Computed values

formula & space group & system & theory & remark & result \\
\hline
K5Sr4Ta5Tc4O27 & P4/mmm & - & r2SCAN & - & heat of formation -2.69 eV atom⁻¹ \\
K2Sn2O3 & I213 & (310) surface & r2SCAN+rVV10 & may be polar & surface energy σ 0.70 J m-2 \\
HfB2 on GaAs(001) & - & - & r2SCAN with HSE06 band edges & this method failed a lab check: a barrier's change between two contacts on one III–V crystal; this method failed a lab check: a barrier's change between two nitrides or other such compounds on Si or Ge & Schottky barrier height for electrons 0.32 eV; Schottky barrier height for holes 0.90 eV \\
tetragonal zirconium titanium gold oxide ZrTi$_2$AuO & P4/mmm, #123 & - & r2SCAN & - & principal EFG component V$_{zz}$ at the Zr site 2.16 ×10²¹ V/m²; asymmetry parameter of the electric field gradient at Zr 0.00; abs(C$_Q$) for Zr 9.18 MHz; highest pure quadrupole resonance frequency of zirconium 2.75 MHz; principal EFG component V$_{zz}$ at the Ti site -1.36 ×10²¹ V/m²; asymmetry parameter of the electric field gradient at Ti 0.55 \\
monoclinic Al3 As2 Ga1 P1 Sb1 & Pm, #6 & - & HSE06 & - & calculated E$_{gap}$ 0.95 eV \\
Ba4AlInSn2Bi2 & Pm & - & PET-OMAD-S (machine-learned potential) & - & bulk elastic modulus 25 GPa \\
tetragonal scandium nickel rhodium germanide ScNiRhGe$_3$ & I4/mmm, #139 & - & r2SCAN & - & real part of the dielectric function at 633 nm 0.40; ε$_2$ at 633 nm 21 \\
amorphous ZrO2 & - & S on Zr's site, mean over sites & HSE06 & this method missed its lab check; a learned potential made the glass & E$_t$ − E$_V$, vertical transition +1 → 0 3.22 eV; energy separation from the vertical +1 → 0 level up to the conduction band edge 1.99 eV; E$_t$ − E$_V$, vertical transition -1 → 0 1.02 eV; energy separation from the vertical -1 → 0 level up to the conduction band edge 4.19 eV \\
TlAlOS & Pca21 & - & r2SCAN+rVV10 & - & energy above the convex hull 66 meV atom⁻¹; crystal binding energy relative to isolated atoms 4.80 eV atom⁻¹; crystal density 5.83 g/cm3; heat of formation with spin-orbit effects included -1.760 eV atom⁻¹ \\
monoclinic Li5 Mg1 Mn2 N3 S1 & Pc, #7 & - & r2SCAN & - & site magnetic moment (max.) 3.58 μB; magnetisation μ$_{0M}$ 0.00 T \\
CaNiGeH & P4/nmm & - & r2SCAN & - & unscreened plasma energy of the conduction electrons 4.32 eV; smallest principal value of unscreened ħω_p 1.32 eV; lowest plasmon energy ħω_pl 14.79 eV; plasmonic quality factor −ε$_1$/ε$_2$ at 633 nm 0.23; solar-weighted absorptance of an optically thick sample 51 %; T$_{vis}$ of a 10 nm film 48 % \\
tetragonal vanadium telluride V$_2$Te & P4/nmm, #129 & - & HSE06+D3(BJ) & - & heat of formation -0.24 eV atom⁻¹ \\